W₃V₂Ta (space group #123)
functional: r2SCAN
mean Ta Bader volume: 14.4 Å3
mean V Bader volume: 10.3 Å3
mean W Bader volume: 18.8 Å3

CoMo₄Hf₉ (space group #194)
functional: r2SCAN
mean Hf Bader volume: 18.1 Å3
mean Mo Bader volume: 22.1 Å3
mean Co Bader volume: 21.5 Å3